Gd3Nb0.7Sb0.3O7 (Cmcm), random solid solution; DFT (r2SCAN) (remark: The cell didn't keep the structure that is given, since the atoms of one kind of site moved 0.22 Å together, so its values are those of a distorted form); mean sizes of spin moments in atomic spheres (Gd): 6.85 μB
Al0.625Mo0.375N (P6_3mc), random solid solution; DFT (r2SCAN); mean sizes of spin moments in atomic spheres (Mo): 0.22 μB
SrV0.75Ru0.25O3 (Pm-3m), random solid solution; r²SCAN+U; mean sizes of spin moments in atomic spheres (V): 0.71 μB; mean sizes of spin moments in atomic spheres (Ru): 0.86 μB
Ni0.492Cu0.508 (Fm-3m), random solid solution; DFT (r2SCAN); mean sizes of spin moments in atomic spheres (Ni): 0.51 μB
SrMo0.25Ru0.75O3 (Pm-3m), random solid solution; r²SCAN+U; mean sizes of spin moments in atomic spheres (Ru): 0.96 μB; mean sizes of spin moments in atomic spheres (Mo): 0.47 μB; mean sizes of spin moments in atomic spheres (O): 0.11 μB